When interstitial H in double perovskite Ca2MgWO6 is calculated with r2SCAN with HSE06 band edges (remark: further charges may be stable), the emission width at 300 K (hole capture at charge 0) is 0.71 eV.
We ran DFT-r2SCAN on Ni4PtCu4 (I4/mmm) and found that its elastic constant (C11) is 310 GPa, its elastic constant (C12) is 98.6 GPa, its elastic constant (C13) is 160 GPa, its elastic constant (C33) is 237 GPa, its elastic constant (C44) is 111 GPa and its elastic constant (C66) is 38.8 GPa.
We ran DFT-r2SCAN on SrMgIn2 (Fm-3m) and found that its lowest optical phonon at the zone centre (negative if imaginary) is 71.09 cm⁻¹.
When MgMnF4 (P21/c) is calculated with r2SCAN+U, the mean spins with what they induce (Mn) is 5 μB.
When Hg3As4O12I2(001) surface (C2/c) is calculated with r2SCAN+rVV10, the surface ionization energy is 6.84 eV.
When MgAlF5 (Immm) is calculated with DFT-r2SCAN, the net magnetic moment is 0.00 μB/atom.
When BaLa2Ga3 (P4/mmm) is calculated with DFT-r2SCAN, the lowest optical phonon at the zone centre (negative if imaginary) is 52.61 cm⁻¹.
When CsPb2TiCl8 (P-1) is calculated with DFT-HSE06, the theoretical band gap is 2.58 eV.